Computed values

HSE06 with spin–orbit coupling predicts that D022 NbAl3 (I4/mmm) has an intrinsic carrier concentration n_i at T = 300 K of 2.9e+20 cm⁻³, an intrinsic carrier concentration n_i at T = 600 K of 3.3e+20 cm⁻³ and an intrinsic carrier concentration n_i at T = 900 K of 3.9e+20 cm⁻³.
HSE06 with spin–orbit coupling gives Cu2CdGeSe2S2 (Fmm2) an intrinsic carrier concentration n_i at T = 600 K of 1.9e+14 cm⁻³ and an intrinsic carrier concentration n_i at T = 900 K of 2e+16 cm⁻³.
HSE06 with spin–orbit coupling gives 1T-ZrS2 an intrinsic carrier concentration n_i at T = 900 K of 9.6e+15 cm⁻³.
r²SCAN with spin–orbit coupling predicts that 1T-ZrSe2 (P-3m1) (remark: The undoped crystal's own electrons and holes change the coefficient by 10 μV/K or more up to 10¹⁹ per cm³ at 600 K and up to 10¹⁹ at 900 K, and the second set's often at heavier doping and lower temperature too. Those values hang on the gap, and on giving electrons and holes the same relaxation time. r2SCAN usually makes a gap too narrow. HSE06 gives these bands a gap of 0.80 eV) has an intrinsic carrier concentration n_i at T = 300 K of 2.5e+15 cm⁻³, an intrinsic carrier concentration n_i at T = 600 K of 9.4e+17 cm⁻³ and an intrinsic carrier concentration n_i at T = 900 K of 9.3e+18 cm⁻³.
HSE06 with spin–orbit coupling gives InP5 (Pmc21) an intrinsic carrier concentration n_i at T = 600 K of 1.3e+16 cm⁻³ and an intrinsic carrier concentration n_i at T = 900 K of 5.2e+17 cm⁻³.
HSE06 with spin–orbit coupling gives GaGeSe (R-3m, rhombohedral) an intrinsic carrier concentration n_i at T = 600 K of 8.7e+14 cm⁻³ and an intrinsic carrier concentration n_i at T = 900 K of 4.4e+16 cm⁻³.
r²SCAN with spin–orbit coupling gives Ga2S3 (gallium sulfide) (R-3m, rhombohedral) (remark: The undoped crystal's own electrons and holes change the coefficient by 10 μV/K or more up to 10¹⁹ per cm³ at 600 K and up to 10²⁰ at 900 K, and the second set's often at heavier doping and lower temperature too. Those values, of which some even have their sign reversed, hang on the gap, and on giving electrons and holes the same relaxation time. r2SCAN usually makes a gap too narrow) an intrinsic carrier concentration n_i at T = 300 K of 2.2e+15 cm⁻³, an intrinsic carrier concentration n_i at T = 600 K of 9.5e+17 cm⁻³ and an intrinsic carrier concentration n_i at T = 900 K of 9.5e+18 cm⁻³.
HSE06 with spin–orbit coupling predicts that Nb4AlC3 MAX phase has an intrinsic carrier concentration n_i at T = 300 K of 6.2e+21 cm⁻³, an intrinsic carrier concentration n_i at T = 600 K of 6.2e+21 cm⁻³ and an intrinsic carrier concentration n_i at T = 900 K of 6.1e+21 cm⁻³.